Simulation summary

When KCd3Cl7·4H2O (P21/m, #11) is calculated with r²SCAN+rVV10 shifted to the HSE06 gap, the refractive index at long wavelengths is 1.72, the electronic permittivity is 2.95, the refractive index at 589 nm is 1.74, the birefringence at long wavelengths is 0.044, the birefringence at 589 nm is 0.047 and the Abbe number is 41.
When β-MnTe2O5 is calculated with r²SCAN+U shifted to the HSE06 gap, the refractive index at long wavelengths is 2.07, the electronic permittivity is 4.29, the refractive index at 589 nm is 2.15, the birefringence at long wavelengths is 0.026, the birefringence at 589 nm is 0.022 and the Abbe number is 18.
When KMnCl3 (P4/mbm, #127) is calculated with r²SCAN+U shifted to the HSE06 gap, the refractive index at long wavelengths is 1.72, the electronic permittivity is 2.97, the refractive index at 589 nm is 1.75, the birefringence at long wavelengths is 0.003, the birefringence at 589 nm is 0.003 and the Abbe number is 39.
We ran r²SCAN shifted to the HSE06 gap on Cs2HAsO4·2H2O (P21/c, #14) and found that its refractive index at long wavelengths is 1.58, its electronic permittivity is 2.49, its refractive index at 589 nm is 1.59, its birefringence at long wavelengths is 0.021, its birefringence at 589 nm is 0.022 and its Abbe number is 62.
When RbLiNp2Se4 (Cmcm, #63) is calculated with r²SCAN+rVV10 shifted to the HSE06 gap, the refractive index at long wavelengths is 2.83, the electronic permittivity is 8.02, the refractive index at 589 nm is 2.51, the birefringence at long wavelengths is 1.134, the birefringence at 589 nm is 0.388 and the onset of direct absorption at 1 per μm is 1.03 eV.
When Ca3Si2As4 (C2/c) is calculated with r²SCAN shifted to the HSE06 gap, the refractive index at long wavelengths is 3.01, the electronic permittivity is 9.07, the refractive index at 589 nm is 3.69, the birefringence at long wavelengths is 0.246, the birefringence at 589 nm is 0.298 and the onset of direct absorption at 1 per μm is 1.91 eV.
We ran r²SCAN shifted to the HSE06 gap on Ca5Cu2Ir2O12 (P1, #1) and found that its refractive index at long wavelengths is 2.33, its electronic permittivity is 5.41, its refractive index at 589 nm is 2.92, its birefringence at long wavelengths is 0.290, its birefringence at 589 nm is 0.806 and its onset of direct absorption at 1 per μm is 1.70 eV.
We ran r²SCAN+rVV10 shifted to the HSE06 gap on C12H15ClN4O7 (P-1, #2) and found that its refractive index at long wavelengths is 1.85, its electronic permittivity is 3.43, its refractive index at 589 nm is 2.07, its birefringence at long wavelengths is 0.501, its birefringence at 589 nm is 0.896 and its onset of direct absorption at 1 per μm is 2.28 eV.
When BiGaIr2S6 (P21/m, #11) is calculated with r²SCAN shifted to the HSE06 gap, the refractive index at long wavelengths is 3.20, the electronic permittivity is 10.3, the refractive index at 589 nm is 3.84, the birefringence at long wavelengths is 0.303, the birefringence at 589 nm is 0.492 and the onset of direct absorption at 1 per μm is 2.00 eV.
We ran r²SCAN shifted to the HSE06 gap on GdAgO2 (P63/mmc, #194) and found that its refractive index at long wavelengths is 2.11, its electronic permittivity is 4.43, its refractive index at 589 nm is 2.18, its birefringence at long wavelengths is 0.071, its birefringence at 589 nm is 0.093 and its Abbe number is 19.
We ran r²SCAN shifted to the HSE06 gap on Sc3VO7 (C2221) and found that its refractive index at long wavelengths is 2.31, its electronic permittivity is 5.33, its refractive index at 589 nm is 2.43, its birefringence at long wavelengths is 0.094, its birefringence at 589 nm is 0.100 and its Abbe number is 13.
We ran r²SCAN+U shifted to the HSE06 gap on Zn2NiF6 (C2/m, #12) and found that its refractive index at long wavelengths is 1.51, its electronic permittivity is 2.27, its refractive index at 589 nm is 1.52, its birefringence at long wavelengths is 0.022, its birefringence at 589 nm is 0.024 and its Abbe number is 72.
We ran r²SCAN+U shifted to the HSE06 gap on La4NiCo3O12 (P-1, #2) and found that its refractive index at long wavelengths is 2.63, its electronic permittivity is 6.94, its refractive index at 589 nm is 3.50, its birefringence at long wavelengths is 0.176, its birefringence at 589 nm is 0.702 and its onset of direct absorption at 1 per μm is 2.04 eV.
We ran r²SCAN+rVV10 shifted to the HSE06 gap on InSbO3 (R-3, #148) and found that its refractive index at long wavelengths is 1.99, its electronic permittivity is 3.95, its refractive index at 589 nm is 2.05, its birefringence at long wavelengths is 0.115, its birefringence at 589 nm is 0.125 and its Abbe number is 21.
When barium tetragermanate-type BaSi4O9 (P321, #150) is calculated with r²SCAN shifted to the HSE06 gap, the refractive index at long wavelengths is 1.66, the electronic permittivity is 2.77, the refractive index at 589 nm is 1.68, the birefringence at long wavelengths is 0.023, the birefringence at 589 nm is 0.024 and the Abbe number is 81.
When Na2MnGe2S6 (Cc) is calculated with r²SCAN shifted to the HSE06 gap, the refractive index at long wavelengths is 2.13, the electronic permittivity is 4.52, the refractive index at 589 nm is 2.21, the birefringence at long wavelengths is 0.046, the birefringence at 589 nm is 0.057 and the Abbe number is 17.